Calculated properties

1. Cu2CdO4 (I4_1/a, #88), electrons in the conduction band: r²SCAN+SOC (remark: The undoped crystal's own electrons and holes change the coefficient by 10 μV/K or more up to 10¹⁹ per cm³ at 600 K and up to 10²⁰ at 900 K, and the second set's often at heavier doping and lower temperature too. Those values hang on the gap, and on giving electrons and holes the same relaxation time. r2SCAN usually makes a gap too narrow. HSE06 gives these bands a gap of 1.76 eV) thermoelectric power (TEP) at 900 K with doping of 1e+18 per cubic centimetre -246 μV K⁻¹, thermoelectric power (TEP) at 900 K with doping of 1e+19 per cubic centimetre -298 μV K⁻¹, thermoelectric power (TEP) at 900 K with doping of 1e+20 per cubic centimetre -328 μV K⁻¹, thermoelectric power (TEP) at 900 K with doping of 1e+21 per cubic centimetre -149 μV K⁻¹
2. Li5GaS4 (P2_1/m, #11), electrons in the conduction band: r²SCAN+SOC thermoelectric power (TEP) at 900 K with doping of 1e+18 per cubic centimetre -599 μV K⁻¹, thermoelectric power (TEP) at 900 K with doping of 1e+19 per cubic centimetre -402 μV K⁻¹, thermoelectric power (TEP) at 900 K with doping of 1e+20 per cubic centimetre -219 μV K⁻¹, thermoelectric power (TEP) at 900 K with doping of 1e+21 per cubic centimetre -92 μV K⁻¹